DFT results

Rb2U2ZrSe6 (C2/m) by r2SCAN+rVV10 => U atomic magnetic moment μ(U) 2.51 μB, Zr atomic magnetic moment μ(Zr) 0.24 μB
PuGa2 (P6/mmm) by r²SCAN => Pu atomic magnetic moment μ(Pu) 5.16 μB
Fe2RhPt6 (C2/m) by r²SCAN => Fe atomic magnetic moment μ(Fe) 3.47 μB, Rh atomic magnetic moment μ(Rh) 0.99 μB
Pb2MgPuO6 (P21/c) by r2SCAN+U => Pu atomic magnetic moment μ(Pu) 2.04 μB
Fe4Pd5Pt (P4/mmm) by r²SCAN => Pt atomic magnetic moment μ(Pt) 0.13 μB
Ba8SrGa2 (C2/m) by r²SCAN => Sr atomic magnetic moment μ(Sr) 0.08 μB, Ga atomic magnetic moment μ(Ga) 0.11 μB
HfCoZn11 (C2/m) by r²SCAN => Hf atomic magnetic moment μ(Hf) 0.04 μB, Co atomic magnetic moment μ(Co) 1.20 μB
Cu3RuF8 (C2) by r²SCAN => Ru atomic magnetic moment μ(Ru) 0.70 μB